{"formula": "GeTe", "sg": "Pnma", "xc": "HSE06 + SOC", "intrinsic a-axis conductivity normalised by the relaxation time τ at 300 K [×10¹⁸ per Ω m s]": 0.00043, "intrinsic a-axis conductivity normalised by the relaxation time τ at 600 K [×10¹⁸ per Ω m s]": 0.12, "intrinsic a-axis conductivity normalised by the relaxation time τ at 900 K [×10¹⁸ per Ω m s]": 1.0, "ratio of b-axis electrical conductivity to relaxation time at 300 K without doping [×10¹⁸ per Ω m s]": 0.00016, "ratio of b-axis electrical conductivity to relaxation time at 600 K without doping [×10¹⁸ per Ω m s]": 0.047, "ratio of b-axis electrical conductivity to relaxation time at 900 K without doping [×10¹⁸ per Ω m s]": 0.42}
{"formula": "Ca2GaGeP", "sg": "P2_1/m", "xc": "r2SCAN + SOC", "remark": "The undoped crystal's own electrons and holes change the coefficient by 10 μV/K or more up to 10¹⁹ per cm³ at 300 K, up to 10¹⁹ at 600 K and up to 10²⁰ at 900 K, and the second set's often at heavier doping and lower temperature too. Those values hang on the gap, and on giving electrons and holes the same relaxation time. r2SCAN usually makes a gap too narrow. HSE06 gives these bands a gap of 0.34 eV", "undoped conductivity σ divided by scattering time τ at 300 K [×10¹⁸ per Ω m s]": 0.63, "undoped conductivity σ divided by scattering time τ at 600 K [×10¹⁸ per Ω m s]": 3.3, "undoped conductivity σ divided by scattering time τ at 900 K [×10¹⁸ per Ω m s]": 7.2}
{"formula": "Bi3SbTe6", "sg": "R-3m", "xc": "r2SCAN + SOC", "remark": "The undoped crystal's own electrons and holes change the coefficient by 10 μV/K or more up to 10¹⁹ per cm³ at 300 K, up to 10²⁰ at 600 K and up to 10²⁰ at 900 K, and the second set's often at heavier doping and lower temperature too. Those values hang on the gap, and on giving electrons and holes the same relaxation time. r2SCAN usually makes a gap too narrow. HSE06 gives these bands a gap of 0.12 eV", "intrinsic a-axis conductivity normalised by the relaxation time τ at 300 K [×10¹⁸ per Ω m s]": 0.73, "intrinsic a-axis conductivity normalised by the relaxation time τ at 600 K [×10¹⁸ per Ω m s]": 4.6, "intrinsic a-axis conductivity normalised by the relaxation time τ at 900 K [×10¹⁸ per Ω m s]": 9.8, "intrinsic c-axis conductivity per unit relaxation time (σc/τ) at T = 300 K [×10¹⁸ per Ω m s]": 0.21, "intrinsic c-axis conductivity per unit relaxation time (σc/τ) at T = 600 K [×10¹⁸ per Ω m s]": 1.2, "intrinsic c-axis conductivity per unit relaxation time (σc/τ) at T = 900 K [×10¹⁸ per Ω m s]": 2.7}
{"formula": "K2CuAs", "sg": "Cmcm", "xc": "r2SCAN + SOC", "remark": "The undoped crystal's own electrons and holes change the coefficient by 10 μV/K or more up to 10¹⁸ per cm³ at 900 K, and the second set's often at heavier doping and lower temperature too. Those values hang on the gap, and on giving electrons and holes the same relaxation time. r2SCAN usually makes a gap too narrow. HSE06 gives these bands a gap of 1.87 eV", "undoped conductivity σ divided by scattering time τ at 900 K [×10¹⁸ per Ω m s]": 0.0025}
{"formula": "Be2Sn2As3P", "sg": "C2", "xc": "HSE06 + SOC", "undoped conductivity σ divided by scattering time τ at 600 K [×10¹⁸ per Ω m s]": 2.2e-05, "undoped conductivity σ divided by scattering time τ at 900 K [×10¹⁸ per Ω m s]": 0.0027}
{"formula": "Ag2TeSe2S", "sg": "Cc", "xc": "HSE06 + SOC", "σ/τ (undoped, best-conducting axis, 600 K) [×10¹⁸ per Ω m s]": 6.5e-05, "σ/τ (undoped, best-conducting axis, 900 K) [×10¹⁸ per Ω m s]": 0.0067, "undoped electrical conductivity over relaxation time along the second principal axis at 600 K [×10¹⁸ per Ω m s]": 4.4e-05, "undoped electrical conductivity over relaxation time along the second principal axis at 900 K [×10¹⁸ per Ω m s]": 0.0050, "undoped electrical conductivity over relaxation time along the third principal axis at 600 K [×10¹⁸ per Ω m s]": 2.2e-05, "undoped electrical conductivity over relaxation time along the third principal axis at 900 K [×10¹⁸ per Ω m s]": 0.0026}
{"formula": "K2NiAs2", "sg": "Cmcm", "xc": "r2SCAN + SOC", "remark": "The undoped crystal's own electrons and holes change the coefficient by 10 μV/K or more up to 10¹⁸ per cm³ at 300 K, up to 10²⁰ at 600 K and up to 10²⁰ at 900 K, and the second set's often at heavier doping and lower temperature too. Those values, of which some even have their sign reversed, hang on the gap, and on giving electrons and holes the same relaxation time. r2SCAN usually makes a gap too narrow. HSE06 gives these bands a gap of 1.41 eV", "undoped conductivity σ divided by scattering time τ at 300 K [×10¹⁸ per Ω m s]": 0.017, "undoped conductivity σ divided by scattering time τ at 600 K [×10¹⁸ per Ω m s]": 0.91, "undoped conductivity σ divided by scattering time τ at 900 K [×10¹⁸ per Ω m s]": 3.8}
{"formula": "PtSi3As2", "sg": "P1", "xc": "r2SCAN + SOC", "remark": "The undoped crystal's own electrons and holes change the coefficient by 10 μV/K or more up to 10¹⁸ per cm³ at 600 K and up to 10¹⁹ at 900 K, and the second set's often at heavier doping and lower temperature too. Those values, of which some even have their sign reversed, hang on the gap, and on giving electrons and holes the same relaxation time. r2SCAN usually makes a gap too narrow. HSE06 gives these bands a gap of 0.76 eV", "undoped electrical conductivity over relaxation time along the third principal axis at 300 K [×10¹⁸ per Ω m s]": 3.2e-05, "undoped electrical conductivity over relaxation time along the third principal axis at 600 K [×10¹⁸ per Ω m s]": 0.025, "undoped electrical conductivity over relaxation time along the third principal axis at 900 K [×10¹⁸ per Ω m s]": 0.38}
{"formula": "LaBi5O9", "sg": "Cm", "xc": "r2SCAN + SOC", "remark": "The undoped crystal's own electrons and holes change the coefficient by 10 μV/K or more up to 10¹⁸ per cm³ at 900 K, and the second set's often at heavier doping and lower temperature too. Those values hang on the gap, and on giving electrons and holes the same relaxation time. r2SCAN usually makes a gap too narrow. HSE06 gives these bands a gap of 2.06 eV", "σ/τ (undoped, best-conducting axis, 900 K) [×10¹⁸ per Ω m s]": 0.0020, "undoped electrical conductivity over relaxation time along the second principal axis at 900 K [×10¹⁸ per Ω m s]": 0.0012, "undoped electrical conductivity over relaxation time along the third principal axis at 900 K [×10¹⁸ per Ω m s]": 6.5e-05}
{"formula": "Ga2SnTe", "sg": "I-42d", "xc": "r2SCAN + SOC", "remark": "The undoped crystal's own electrons and holes change the coefficient by 10 μV/K or more up to 10¹⁹ per cm³ at 600 K and up to 10¹⁹ at 900 K, and the second set's often at heavier doping and lower temperature too. Those values, of which some even have their sign reversed, hang on the gap, and on giving electrons and holes the same relaxation time. r2SCAN usually makes a gap too narrow. HSE06 gives these bands a gap of 0.56 eV", "intrinsic a-axis conductivity normalised by the relaxation time τ at 300 K [×10¹⁸ per Ω m s]": 0.014, "intrinsic a-axis conductivity normalised by the relaxation time τ at 600 K [×10¹⁸ per Ω m s]": 0.24, "intrinsic a-axis conductivity normalised by the relaxation time τ at 900 K [×10¹⁸ per Ω m s]": 0.86, "intrinsic c-axis conductivity per unit relaxation time (σc/τ) at T = 300 K [×10¹⁸ per Ω m s]": 0.015, "intrinsic c-axis conductivity per unit relaxation time (σc/τ) at T = 600 K [×10¹⁸ per Ω m s]": 0.26, "intrinsic c-axis conductivity per unit relaxation time (σc/τ) at T = 900 K [×10¹⁸ per Ω m s]": 0.93}
{"formula": "Hf2Se3S3", "sg": "Pm", "xc": "r2SCAN + SOC", "remark": "The undoped crystal's own electrons and holes change the coefficient by 10 μV/K or more up to 10¹⁸ per cm³ at 600 K and up to 10¹⁹ at 900 K, and the second set's often at heavier doping and lower temperature too. Those values hang on the gap, and on giving electrons and holes the same relaxation time. r2SCAN usually makes a gap too narrow. HSE06 gives these bands a gap of 1.21 eV", "σ/τ (undoped, best-conducting axis, 600 K) [×10¹⁸ per Ω m s]": 0.013, "σ/τ (undoped, best-conducting axis, 900 K) [×10¹⁸ per Ω m s]": 0.26, "undoped electrical conductivity over relaxation time along the second principal axis at 600 K [×10¹⁸ per Ω m s]": 0.010, "undoped electrical conductivity over relaxation time along the second principal axis at 900 K [×10¹⁸ per Ω m s]": 0.21, "undoped electrical conductivity over relaxation time along the third principal axis at 600 K [×10¹⁸ per Ω m s]": 0.00045, "undoped electrical conductivity over relaxation time along the third principal axis at 900 K [×10¹⁸ per Ω m s]": 0.0067}
{"formula": "BaAgF5", "sg": "P-1", "xc": "r2SCAN + SOC", "remark": "The undoped crystal's own electrons and holes change the coefficient by 10 μV/K or more up to 10¹⁸ per cm³ at 900 K, and the second set's often at heavier doping and lower temperature too. Those values hang on the gap, and on giving electrons and holes the same relaxation time. r2SCAN usually makes a gap too narrow. HSE06 gives these bands a gap of 2.98 eV", "undoped conductivity σ divided by scattering time τ at 900 K [×10¹⁸ per Ω m s]": 0.0014}